At the r2SCAN level, Sr$_3$PdSn$_3$ (C2/m) shows a states at the Fermi level of 0.35 per eV per atom.
At the r2SCAN level, NiInZrS3 (P21/m) shows a states at the Fermi level of 0.32 per eV per atom.
According to r2SCAN, CoRh$_4$Zn$_2$Sn (P4/mmm) has a states at the Fermi level of 0.27 per eV per atom.
At the r2SCAN level, Sc$_5$Pt$_4$Sn (P4/mmm) shows a states at the Fermi level of 0.56 per eV per atom.
At the r2SCAN level, Hf$_3$Rh$_4$Si$_4$ (Immm) shows a states at the Fermi level of 0.45 per eV per atom.
At the r2SCAN level, Na$_3$Mn$_3$CrSe$_8$ (R-3m) shows a states at the Fermi level of 0.32 per eV per atom.
According to r2SCAN, SmAsSe (P4/nmm) has a states at the Fermi level of 0.14 per eV per atom.
At the r2SCAN level, Zn$_5$Ga$_2$Al$_2$ (Imma) shows a states at the Fermi level of 0.31 per eV per atom.